Li3MgHf12N16 [Immm]
functional: r²SCAN
unit cell volume: 714.9 Å³
number of formula units Z: 2

tetragonal PTeO<sub>4</sub>F [P4/n]
functional: r2SCAN+rVV10
unit cell volume: 191.7 Å³
number of formula units Z: 2

TaGe [Pm]
functional: GGA-PBEsol
unit cell volume: 208.9 Å³
number of atoms in the cell: 12

Na2MgHfTe4 [P2/m]
functional: GGA-PBEsol
unit cell volume: 225.1 Å³
number of formula units Z: 1

Pb2SnTiO6 [Fm-3m]
functional: LDA+U
unit cell volume (40 atoms): 506.1 Å³

tetragonal V<sub>2</sub>TaNbC<sub>4</sub> [P4/mmm]
functional: GGA-PBE
unit cell volume: 82.22 Å³
number of atoms in the cell: 8

MgMnTeO6 [P312]
functional: PET-OMat-S (machine-learned potential)
remark: not the ground state
unit cell volume (Z = 1): 101.2 Å³
volume per atom: 11.24 Å³

ZrMo2O5 [Cmcm]
functional: r²SCAN
unit cell volume: 410.2 Å³
number of formula units Z: 4

trigonal InMnVBr<sub>6</sub> [P312]
functional: LDA
unit cell volume (9 atoms): 247.2 Å³
volume per atom: 27.47 Å³

tetragonal SbSeO [I4/mmm]
functional: HSE06
unit cell volume: 228.4 Å³
number of atoms in the cell: 12

monoclinic InGa<sub>3</sub>P<sub>3</sub>Sb [Pm]
functional: GGA-PBEsol
unit cell volume: 187.5 Å³
number of formula units Z: 1

Ca4Mg6ZnIn3 [P1]
functional: r²SCAN
unit cell volume (Z = 1): 370.1 Å³

Zr4S5Se3 [Cm]
functional: SevenNet-0 (machine-learned potential)
unit cell volume: 599.0 Å³
number of formula units Z: 2
volume per atom: 24.96 Å³

ScGaAl2O6 [Cm]
functional: GGA-PBEsol
unit cell volume: 211.1 Å³
number of atoms in the cell: 20

beta-Ga<sub>2</sub>Se<sub>3</sub>
functional: r2SCAN+rVV10
unit cell volume (20 atoms): 492.4 Å³

trigonal CdHgS<sub>2</sub> [P3m1]
functional: LDA
unit cell volume: 96.87 Å³
number of formula units Z: 1
volume per atom: 24.22 Å³

tetragonal CeB<sub>4</sub> [P4/mbm]
functional: MS2
unit cell volume (20 atoms): 208.6 Å³

rhombohedral Zr<sub>2</sub>InAs [R3m]
functional: HSE06
unit cell volume (hexagonal axes, 12 atoms): 267.2 Å³
volume per atom: 22.27 Å³

orthorhombic CuTiSbS<sub>4</sub> [Imma]
functional: r2SCAN+rVV10
unit cell volume (Z = 4): 552.4 Å³

tetragonal NaLiAlBTe<sub>4</sub> [I-4]
functional: B3LYP
unit cell volume: 469.6 Å³
number of atoms in the cell: 16
volume per atom: 29.35 Å³

Cd5SSe4 [I4/m]
functional: GGA-PBEsol
unit cell volume: 433.7 Å³
number of formula units Z: 2

M'-YTaO<sub>4</sub> [P2/c]
functional: GGA-PBE
unit cell volume: 149.7 Å³
number of formula units Z: 2
volume per atom: 12.47 Å³

trigonal Cu<sub>2</sub>SSe [P3m1]
functional: rev-vdW-DF2
unit cell volume: 220.9 Å³
number of formula units Z: 3

Mg2Cd3Se5 [I-4m2]
functional: GGA-PBEsol
unit cell volume: 546.1 Å³
number of formula units Z: 2
volume per atom: 27.31 Å³

monoclinic GeSnSi<sub>2</sub>O<sub>8</sub> [P2/m]
functional: r²SCAN
unit cell volume: 110.1 Å³
number of formula units Z: 1

tetragonal Mg<sub>2</sub>RuCu [P4/mmm]
functional: HISS
unit cell volume: 59.27 Å³
number of atoms in the cell: 4

L12 TaCo<sub>3</sub> [Pm-3m]
functional: r2SCAN+rVV10
unit cell volume (4 atoms): 46.25 Å³

tetragonal NaCa<sub>2</sub>NiCl<sub>3</sub> [P4/mmm]
functional: r2SCANh
unit cell volume: 174.2 Å³
number of atoms in the cell: 7

Pt2Mo-type VNi<sub>2</sub>
functional: GGA-PBEsol
unit cell volume (Z = 2): 65.94 Å³

orthorhombic TiSi<sub>2</sub>O<sub>6</sub> [C222]
functional: GGA-PBEsol
unit cell volume (18 atoms): 285.9 Å³

orthorhombic Mo<sub>3</sub>SiO<sub>4</sub> [Imm2]
functional: GGA-PBEsol
unit cell volume (Z = 2): 174.0 Å³

triclinic AlIn<sub>3</sub>P<sub>2</sub>As<sub>2</sub> [P1]
functional: GGA-PBE
unit cell volume: 421.6 Å³
number of formula units Z: 2